DFT results

According to r2SCAN+D3(BJ), fcc Ar has a calculated smallest direct gap of 9.623 eV. In the lab, it shows a band gap of 14.19 eV (fcc). At the r2SCAN+rVV10 level, K4CdAs2 (R-3m) shows a dE_g/dP of 104 meV/GPa, a calculated volume deformation potential of the band gap a_V of -1.77 eV, a calculated rate of change of the minimum vertical gap with the natural logarithm of volume of -2.03 eV and a modulus of hydrostatic compression of 17.0 GPa. According to r2SCAN, Mg2AlO2(BO3) (Pbam) has an average Bader volume of Mg of 4.4 Å^3, an average Bader volume of Al of 3.3 Å^3, an average Bader volume of B of 1.5 Å^3 and an average Bader volume of O of 13.4 Å^3. According to r2SCAN, Y2Pt4AuSi3 (P-4m2) has a L* (CIELAB colour) of 72, an a* of 8, a CIE 1976 b* coordinate of 9 and a C*_ab of 12. At the r2SCAN level, ZrTiAu (I4mm) (on the lattice of ZrTiPd) shows an average Fermi velocity of 3.601 10⁵ m/s, an isotropically averaged Drude plasma energy of 3.472 eV, a basal-plane Drude plasma energy ħω_p of 3.669 eV, a ħω_p,c of 3.040 eV, an orientationally averaged ρλ figure of merit of 19.72 10⁻¹⁶ Ω m² and a ρλ perpendicular to the c-axis of 18.04 10⁻¹⁶ Ω m². At the HSE06 level, MgGe2Se3 (No. 71) shows a calculated minimum vertical gap between the valence and conduction bands of 1.08 eV and a calculated energy gap including spin-orbit interaction of 0.89 eV. According to r2SCAN, Pr3TiSb5 (No. 193) has an electron-phonon interaction constant λ_el-ph of 0.43, a Σλ_ν/λ for the three lowest phonon branches (ν = 1–3) of 11 %, a superconducting transition temperature neglecting 4f magnetic moments of 0.34 K, an anisotropic superconducting T_c neglecting 4f magnetic moments of 0.42 K, a T_c (McMillan, no 4f moments) of 0.40 K and a T_c (Allen-Dynes, no 4f moments) of 0.41 K. According to r2SCAN+rVV10 with HSE06 band edges, LaRhO3(001) with a NdRhO3(001) overlayer (remark: 4f levels left out) has a valence band step from the substrate to the film of -0.0999 eV and a conduction band step from the substrate to the film of 0.0161 eV. According to DD-RSH-CAM, a Se-on-F antisite defect in LaSeF (No. 194) has a triple donor level (3+/2+) above E_v of 0.74 eV, a triple donor level (3+/2+) below E_c of 2.32 eV, a double donor level (2+/+) above E_v of 0.78 eV, a double donor level (2+/+) below E_c of 2.28 eV, a transition level (+/−) above E_v of 1.88 eV and a transition level (+/−) below E_c of 1.18 eV. At the r2SCAN level, Cu3TaO4 (No. 189) shows a calculated electronic band gap of 0.74 eV. At the r2SCAN level, Sb2(HPO3)3 (No. 2) shows an elastic stiffness constant C11 of 25.7 GPa, an elastic stiffness constant C12 of 6.9 GPa, an elastic stiffness constant C13 of 11.5 GPa, an elastic stiffness constant C22 of 63.6 GPa, an elastic stiffness constant C23 of 20.7 GPa and an elastic stiffness constant C33 of 44.5 GPa. According to r2SCAN, Ba2PdPtSn4 (No. 38) has a bulk modulus of 56 GPa. According to r2SCAN+rVV10, a-HfO2-Nb2O5-Y2O3-La2O3 (12.7 mol% Nb2O5, 7.6 mol% Y2O3 and 6.3 mol% La2O3, balance HfO2) (remark: a learned potential made the glass; this method failed its lab check; its conductivities tend to be low) has an Allen–Feldman thermal conductivity κ_AF at T = 600 K of 0.957 W m⁻¹ K⁻¹. According to r2SCAN, NaCaVO4 (No. 63) has an elastic stiffness constant C11 of 147 GPa, an elastic stiffness constant C12 of 29.3 GPa, an elastic stiffness constant C13 of 54.0 GPa, an elastic stiffness constant C22 of 146 GPa, an elastic stiffness constant C23 of 58.3 GPa and an elastic stiffness constant C33 of 145 GPa. According to r2SCAN, the (311) surface of K2Pt (Fm-3m) (11.3 Å film) has a calculated smallest direct gap of 0.861 eV. According to r2SCAN, La2Mn2GeSi (P4mm) has a Drude plasma energy ħΩ_p of 1.23 eV, an rms band velocity at the Fermi level of 2.09 ×10⁵ m/s, an electrical resistivity times electron MFP of 74.4 ×10⁻¹⁶ Ω m², a min. plasma freq. of 0.94 eV, a maximum Drude plasma frequency of 1.36 eV and a resistivity scaling figure of merit ρλ for the best axis of 63.1 ×10⁻¹⁶ Ω m². According to r2SCAN+U, NiTeO4 (No. 74) (at 600 K) has a cubic anharmonicity of the forces at classical thermal amplitudes as a percentage of the harmonic term of 19, a % of heat-carrying phonon scattering from 4ph processes of 7 and an off-diagonal contribution to lattice thermal conductivity in percent of 6. According to r2SCAN, KAc(CN2)2 (No. 97) has a hull distance of 9 meV atom⁻¹, an atomization energy per atom of 5.66 eV atom⁻¹, a mass density of 4.92 g cm⁻³ and a formation energy with SOC of -0.813 eV atom⁻¹. According to r2SCAN, MgTi2Pd9 (No. 123) has a modulus of rigidity (G) of 68.6 GPa, a tensile modulus of 182 GPa, a Poisson ratio of 0.32, a mass density of 10 g cm⁻³, a modulus of hydrostatic compression of 172 GPa and a universal anisotropy factor A_U of 1.2. At the r2SCAN level, Rb5YbO4 (No. 59) shows a m*_DOS (electrons) of 24 m_0, an effective conduction band density of states (300 K) of 3e+21 cm⁻³, a splitting between the lowest CB and the next like-spin CB of 0.00 eV, a m*_DOS,h of 20 m_0, an effective density of states in the valence band at 300 K of 2.3e+21 cm⁻³ and a ΔE to next VB (same spin) of 0.00 eV. At the r2SCAN level, Tb2Co2Al (No. 71) shows a ΔH_f of -0.29 eV atom⁻¹. According to r2SCAN, Y3Sc2Sn3 (No. 193) has a principal EFG component V_zz at the Sn site of 11.1 ×10²¹ V/m² and an EFG asymmetry parameter η at the Sn site of 0.55. According to PBEsol, a neutral Y-on-Sc antisite in Y3Sc2 (R-3m) (35-atom cell, Y-rich) has an energy of formation of 0.10 eV. According to r2SCAN, TaVPd4 (No. 12) has a Ta-5d N(E_F) per eV per Ta atom of 0.58, a V-3d N(E_F) per eV per V atom of 0.90 and a Pd-4d N(E_F) per eV per Pd atom of 0.16.